DFT results

Task: estimate the r2SCAN meta-GGA result for Ru2Be3 (space group P4/mbm).
Answer: formation energy relative to the convex hull 0.0 meV per atom, E_coh 5.22 eV atom⁻¹, DOS at E_F 0.07 per eV per atom, bare Sommerfeld coefficient 0.85 mJ/(mol K²) and density 7.67 g cm⁻³

Q: What does r2SCAN meta-GGA give for HfCu2Ga2 (space group I4/mmm)?
A: The formation energy relative to the convex hull is 82 meV per atom, the E_coh is 4.23 eV atom⁻¹, the DOS at E_F is 0.34 per eV per atom, the bare Sommerfeld coefficient is 4.00 mJ/(mol K²), the density is 9.77 g cm⁻³ and the formation energy with SOC is -0.261 eV atom⁻¹.

Q: What does r2SCAN meta-GGA give for Mg3IrBi (space group Pmma)?
A: The formation energy relative to the convex hull is 98 meV per atom, the E_coh is 3.16 eV atom⁻¹, the DOS at E_F is 0.28 per eV per atom, the bare Sommerfeld coefficient is 3.35 mJ/(mol K²), the density is 7.26 g cm⁻³ and the formation energy with SOC is -0.232 eV atom⁻¹.

Task: estimate the r2SCAN meta-GGA result for half-Heusler HfIrBi.
Answer: formation energy relative to the convex hull 0.0 meV per atom, E_coh 5.96 eV atom⁻¹, DOS at E_F 0.005 per eV per atom, bare Sommerfeld coefficient 0.033 mJ/(mol K²), density 14.57 g cm⁻³ and formation energy with SOC -0.649 eV atom⁻¹

Q: What does r2SCAN meta-GGA give for Rb2HgPuO6 (space group C2/m)?
A: The formation energy relative to the convex hull is 60 meV per atom, the E_coh is 3.97 eV atom⁻¹, the DOS at E_F is 0.60 per eV per atom, the bare Sommerfeld coefficient is 14.2 mJ/(mol K²), the density is 6.84 g cm⁻³ and the formation energy with SOC is -1.818 eV atom⁻¹.

Task: estimate the r2SCAN meta-GGA result for Rh2MoGa (space group P4/mmm).
Answer: formation energy relative to the convex hull 0.0 meV per atom, E_coh 5.30 eV atom⁻¹, DOS at E_F 0.39 per eV per atom, bare Sommerfeld coefficient 3.72 mJ/(mol K²) and density 11.02 g cm⁻³

Q: What does r2SCAN meta-GGA give for BaCr2P2 (space group I4/mmm)?
A: The formation energy relative to the convex hull is 0.0 meV per atom, the E_coh is 4.00 eV atom⁻¹, the DOS at E_F is 0.52 per eV per atom, the bare Sommerfeld coefficient is 6.15 mJ/(mol K²) and the density is 4.90 g cm⁻³.

Task: estimate the r2SCAN meta-GGA result for Hf4Al3 (space group P6/mmm).
Answer: formation energy relative to the convex hull 0.0 meV per atom, E_coh 5.62 eV atom⁻¹, DOS at E_F 0.33 per eV per atom, bare Sommerfeld coefficient 5.46 mJ/(mol K²), density 9.89 g cm⁻³ and formation energy with SOC -0.446 eV atom⁻¹
Experiment gives Hf4Al3 (P6/mmm) a density of 9.844 g/cm³ (X-ray).